(001) La₃Ni₂Si₃ surface (Cmcm), 7.6 Å film by hybrid DFT (HSE06) -> work function 3.68 eV
Ba₄MnTaO₈ (Cmmm) by r2SCAN+U -> magnetic moment 0.00 μB per atom
(101̄3) ZrAuGa surface (P6̄m2) by DFT (r2SCAN) -> surface energy 1.63 J/m²
K₂CaMgSb₂ (P4̄m2), at 300 K by r2SCAN+rVV10 -> lattice thermal conductivity (a) 2.5 W/(m K), lattice thermal conductivity (b) 2.5 W/(m K), lattice thermal conductivity (c) 1.2 W/(m K)